When monoclinic MgO4W is calculated with DFT (PBEsol), the unit cell volume is 131.4 Å³, the number of formula units Z is 2 and the volume per atom is 10.95 Å³.
We ran HSE06 hybrid DFT on Mg6ZnGa2 in P-62m and found that its unit cell volume is 178.8 Å³ and its number of formula units Z is 1.